DFT results

Formula  Symmetry  Case  Theory  Result
CaTe₂F₁₀  C2/c  electrons as charge carriers  r2SCAN + spin-orbit coupling  Seebeck coefficient at 900 K and a carrier concentration of 1e+18 cm⁻³ -762 μV/K; Seebeck coefficient at 900 K and a carrier concentration of 1e+19 cm⁻³ -564 μV/K; Seebeck coefficient at 900 K and a carrier concentration of 1e+20 cm⁻³ -366 μV/K; Seebeck coefficient at 900 K and a carrier concentration of 1e+21 cm⁻³ -170 μV/K
TiRhCu  C2/c  -  HSE  V/N 13.8 Å³/atom